- hexagonal Na3P (P63/mmc): BLYP unit cell volume 194.9 Å³, number of formula units Z 2
- Mn(BF4)F (C2/c): r2SCAN+U volume of the unit cell (28 atoms) 367.1 Å³
- Ba3CaO4 (Pm-3m): rigid-ion Morse (force field) cell volume V 153.9 Å³, number of formula units Z 1, volume per atom 19.24 Å³
- CuHf2As3 (P-4m2): N12 unit cell volume 102.2 Å³, number of formula units Z 1